r2SCAN, harmonic gives AlAsO4 [P3121] a lowest optical phonon at Γ (negative if imaginary) by r2SCAN of 49 cm⁻¹, a highest phonon at Γ without the LO shift by r2SCAN of 1028 cm⁻¹, a lowest phonon among the waves that double the cell (negative if imaginary) by r2SCAN of 37 cm⁻¹, a most imaginary phonon (negative, or 0 if there is none) by r2SCAN of 0 cm⁻¹, a top of the phonon spectrum by r2SCAN of 1043 cm⁻¹ and a mean phonon frequency by r2SCAN of 466 cm⁻¹.

r2SCAN, harmonic predicts that Sc2MoO6 [P321] (element: O) has a lowest optical phonon at Γ (negative if imaginary) by r2SCAN of 40 cm⁻¹, a highest phonon at Γ without the LO shift by r2SCAN of 816 cm⁻¹, a lowest phonon among the waves that double the cell (negative if imaginary) by r2SCAN of 57 cm⁻¹, a most imaginary phonon (negative, or 0 if there is none) by r2SCAN of 0 cm⁻¹, a top of the phonon spectrum by r2SCAN of 816 cm⁻¹ and a mean phonon frequency by r2SCAN of 376 cm⁻¹.

harmonic phonons (r2SCAN, with PBEsol's Born charges) predicts that Gd3AlO6 [Cmc21] has a lowest optical phonon at Γ (negative if imaginary) by r2SCAN of 73 cm⁻¹, a highest phonon at Γ without the LO shift by r2SCAN of 744 cm⁻¹, a lowest phonon among the waves that double the cell (negative if imaginary) by r2SCAN of 59 cm⁻¹, a most imaginary phonon (negative, or 0 if there is none) by r2SCAN of 0 cm⁻¹, a top of the phonon spectrum by r2SCAN of 775 cm⁻¹ and a mean phonon frequency by r2SCAN of 341 cm⁻¹.

r2SCAN+rVV10, harmonic predicts that Mg2HgSe3 [Cc, No. 9] (element: Hg) has a lowest optical phonon at Γ (negative if imaginary) by r2SCAN of 27 cm⁻¹, a highest phonon at Γ without the LO shift by r2SCAN of 303 cm⁻¹, a lowest phonon among the waves that double the cell (negative if imaginary) by r2SCAN of 22 cm⁻¹, a most imaginary phonon (negative, or 0 if there is none) by r2SCAN of 0 cm⁻¹, a top of the phonon spectrum by r2SCAN of 325 cm⁻¹ and a mean phonon frequency by r2SCAN of 162 cm⁻¹.

harmonic phonons (r2SCAN, with PBEsol+U's Born charges) gives Li5Ni4AlTi2O12 [C2, No. 5] a lowest optical phonon at Γ (negative if imaginary) by r2SCAN of 136 cm⁻¹, a highest phonon at Γ without the LO shift by r2SCAN of 723 cm⁻¹, a lowest phonon among the waves that double the cell (negative if imaginary) by r2SCAN of 70 cm⁻¹, a most imaginary phonon (negative, or 0 if there is none) by r2SCAN of 0 cm⁻¹, a top of the phonon spectrum by r2SCAN of 729 cm⁻¹ and a mean phonon frequency by r2SCAN of 379 cm⁻¹.

r2SCAN, harmonic gives WSi [P4/nmm] a lowest optical phonon at Γ (negative if imaginary) by r2SCAN of 176 cm⁻¹, a highest phonon at Γ without the LO shift by r2SCAN of 392 cm⁻¹, a lowest phonon among the waves that double the cell (negative if imaginary) by r2SCAN of 108 cm⁻¹, a most imaginary phonon (negative, or 0 if there is none) by r2SCAN of 0 cm⁻¹, a top of the phonon spectrum by r2SCAN of 412 cm⁻¹ and a mean phonon frequency by r2SCAN of 249 cm⁻¹.